DFT results

According to r²SCAN+U ΔSCF, scaled to measurement, YOI (P4/nmm) has a position of the lowest-energy 4f-5d absorption band of trivalent cerium of 3.20 eV and a Ce³⁺ 5d–4f emission energy of 3.04 eV.